Task: estimate the r2SCAN+rVV10 result for monoclinic CoCrSe<sub>4</sub> (C2/m).
Answer: energy above hull (E<sub>hull</sub>) 87 meV atom⁻¹, cohesion energy 3.70 eV atom⁻¹, electronic density of states at the Fermi level N(E<sub>F</sub>) 0.56 per eV per atom, bare linear specific-heat coefficient γ<sub>b</sub> 7.98 mJ/(mol K²) and volumetric mass density 6.17 g/cm3

Q: What does r2SCAN give for rhombohedral Pt<sub>3</sub>Ga<sub>2</sub>S<sub>2</sub> (R-3m)?
A: The energy above hull (E<sub>hull</sub>) is 284 meV atom⁻¹, the cohesion energy is 4.46 eV atom⁻¹, the electronic density of states at the Fermi level N(E<sub>F</sub>) is 0.32 per eV per atom, the bare linear specific-heat coefficient γ<sub>b</sub> is 5.32 mJ/(mol K²), the volumetric mass density is 10.81 g/cm3 and the formation energy per atom including spin-orbit coupling is -0.355 eV atom⁻¹.

Task: estimate the r2SCAN result for rhombohedral palladium trifluoride (PdF<sub>3</sub>) (R-3c).
Answer: energy above hull (E<sub>hull</sub>) 20 meV atom⁻¹, cohesion energy 3.15 eV atom⁻¹, electronic density of states at the Fermi level N(E<sub>F</sub>) 0.15 per eV per atom, bare linear specific-heat coefficient γ<sub>b</sub> 1.40 mJ/(mol K²) and volumetric mass density 5.26 g/cm3

Q: What does r2SCAN give for Gd2VZnAs2O2 (P-4m2)?
A: The energy above hull (E<sub>hull</sub>) is 56 meV atom⁻¹, the cohesion energy is 5.19 eV atom⁻¹, the electronic density of states at the Fermi level N(E<sub>F</sub>) is 0.31 per eV per atom, the bare linear specific-heat coefficient γ<sub>b</sub> is 5.84 mJ/(mol K²) and the volumetric mass density is 7.23 g/cm3.

Q: What does r2SCAN give for orthorhombic Fe<sub>3</sub>Ni<sub>4</sub>Pd (Pmma)?
A: The energy above hull (E<sub>hull</sub>) is 57 meV atom⁻¹, the cohesion energy is 4.66 eV atom⁻¹, the electronic density of states at the Fermi level N(E<sub>F</sub>) is 0.46 per eV per atom, the bare linear specific-heat coefficient γ<sub>b</sub> is 8.56 mJ/(mol K²) and the volumetric mass density is 9.07 g/cm3.

Task: estimate the r2SCAN result for rhombohedral Co<sub>2</sub>CrTe<sub>6</sub> (R3).
Answer: energy above hull (E<sub>hull</sub>) 140 meV atom⁻¹, cohesion energy 3.05 eV atom⁻¹, electronic density of states at the Fermi level N(E<sub>F</sub>) 0.62 per eV per atom, bare linear specific-heat coefficient γ<sub>b</sub> 13.23 mJ/(mol K²), volumetric mass density 7.40 g/cm3 and formation energy per atom including spin-orbit coupling -0.101 eV atom⁻¹

Task: estimate the r2SCAN result for orthorhombic Cr<sub>2</sub>Rh<sub>3</sub>Ir<sub>3</sub> (Pmmm).
Answer: energy above hull (E<sub>hull</sub>) 2 meV atom⁻¹, cohesion energy 5.78 eV atom⁻¹, electronic density of states at the Fermi level N(E<sub>F</sub>) 0.86 per eV per atom, bare linear specific-heat coefficient γ<sub>b</sub> 16.24 mJ/(mol K²), volumetric mass density 15.06 g/cm3 and formation energy per atom including spin-orbit coupling -0.205 eV atom⁻¹

Q: What does r2SCAN+rVV10 give for rhombohedral La<sub>2</sub>FeCo (R3m)?
A: The energy above hull (E<sub>hull</sub>) is 179 meV atom⁻¹, the cohesion energy is 4.52 eV atom⁻¹, the electronic density of states at the Fermi level N(E<sub>F</sub>) is 0.65 per eV per atom, the bare linear specific-heat coefficient γ<sub>b</sub> is 6.08 mJ/(mol K²) and the volumetric mass density is 6.29 g/cm3.

Task: estimate the r2SCAN result for cubic Ru<sub>2</sub>HfGe (Fm-3m).
Answer: energy above hull (E<sub>hull</sub>) 0.0 meV atom⁻¹, cohesion energy 6.40 eV atom⁻¹, electronic density of states at the Fermi level N(E<sub>F</sub>) 0.013 per eV per atom, bare linear specific-heat coefficient γ<sub>b</sub> 0.12 mJ/(mol K²), volumetric mass density 12.54 g/cm3 and formation energy per atom including spin-orbit coupling -0.697 eV atom⁻¹

Task: estimate the r2SCAN result for orthorhombic Mg<sub>8</sub>ZnAl<sub>2</sub> (Immm).
Answer: energy above hull (E<sub>hull</sub>) 45 meV atom⁻¹, cohesion energy 2.02 eV atom⁻¹, electronic density of states at the Fermi level N(E<sub>F</sub>) 0.34 per eV per atom, bare linear specific-heat coefficient γ<sub>b</sub> 8.7 mJ/(mol K²) and volumetric mass density 2.29 g/cm3

Task: estimate the r2SCAN result for tetragonal SrAuAl<sub>3</sub> (I4mm).
Answer: energy above hull (E<sub>hull</sub>) 0.0 meV atom⁻¹, cohesion energy 3.74 eV atom⁻¹, electronic density of states at the Fermi level N(E<sub>F</sub>) 0.35 per eV per atom, bare linear specific-heat coefficient γ<sub>b</sub> 4.15 mJ/(mol K²), volumetric mass density 5.67 g/cm3 and formation energy per atom including spin-orbit coupling -0.557 eV atom⁻¹

Q: What does r2SCAN give for tetragonal Sc<sub>2</sub>MnAl (P4/mmm)?
A: The energy above hull (E<sub>hull</sub>) is 37 meV atom⁻¹, the cohesion energy is 4.01 eV atom⁻¹, the electronic density of states at the Fermi level N(E<sub>F</sub>) is 0.71 per eV per atom, the bare linear specific-heat coefficient γ<sub>b</sub> is 6.72 mJ/(mol K²) and the volumetric mass density is 3.68 g/cm3.